Computed values

Hf2Ta3Pt [R-3m] by r2SCAN (remark: without LO-TO splitting) -> top zone-centre optical mode 245 cm^-1
monoclinic Cu-In-Al-Bi compound Cu3InAlBi3 [P2_1/c, No. 14] by r²SCAN+rVV10 -> calculated density 9.03 g/cm^3, ΔE vs. competing phases 47 meV per atom, cohesive energy per atom 3.36 eV per atom, electronic DOS g(EF) 0.29 per eV per atom
ZnTe(110) with a PdSi overlayer by r2SCAN -> energy per unit interface area 0.764 J m-2
ScCoIrSi2 [I-4m2] by r2SCAN -> shear modulus G 98.0 GPa, modulus of elasticity in tension 250 GPa, transverse contraction ratio 0.27, calculated density 8.02 g/cm^3, modulus of hydrostatic compression 184 GPa, elastic anisotropy index Aᵁ 0.14
hexagonal BaV6O11 (barium vanadium oxide) [P6_3/mmc, No. 194] by HSE06+D3 -> computed direct gap Eg^dir 1.63 eV
triclinic CsTcH2Br8 [P-1, No. 2] by r²SCAN+rVV10 -> avg. Bader charge (Cs) 0.86 e, avg. Bader charge (Tc) 1.43 e, avg. Bader charge (H) 0.22 e, avg. Bader charge (Br) -0.34 e
Rh4Zn2GaSi [P4/mmm] by r2SCAN (remark: metallic, and in good metals electrons carry most of the heat) -> bulk/shear modulus ratio 2.31, speed of sound (longitudinal) 5.86 km/s, transverse elastic wave velocity vt 3.07 km/s, vm 3.43 km/s, Debye characteristic temperature 434 K, amorphous limit of the lattice thermal conductivity 1.2 W/m·K
tetragonal YAgTe2 (yttrium silver telluride) [P-42_1m, No. 113] by r²SCAN+rVV10 shifted to the HSE06 gap -> computed offset of the absorption onset above the band gap 0.51 eV, direct absorption onset at α = 10 μm⁻¹ 2.54 eV, α_dir(589 nm) 2.5 per μm, limiting efficiency of a 0.5-micrometre-thick solar cell based on the direct absorption spectrum 18.7 %
orthorhombic ZnAlSbTe [Pmm2, No. 25] by the study of doping limits (r²SCAN+rVV10, against HSE06's band edges) -> p-type doping limit above the VBM -0.01 eV, n-type doping limit below the CBM 0.36 eV
rhombohedral NaUO4 (sodium uranium oxide) [R-3m, No. 166], (0001) plane strained biaxially by +3.6%, remaining dimensions unchanged by r2SCAN (remark: without LO-TO splitting) -> top zone-centre optical mode 772 cm^-1
monoclinic Zr4N3 (zirconium nitride) [C2/m, No. 12] by r2SCAN -> Zr-projected ⟨ωph⟩ 195 cm^-1, N-projected ⟨ωph⟩ 478 cm^-1
rhombohedral Y-Fe-Co-Ni compound Y3Fe2CoNi6 [R-3m, No. 166] by r2SCAN -> distance to the convex hull 72 meV per atom, cohesive energy per atom 4.78 eV per atom, calculated density 7.50 g/cm^3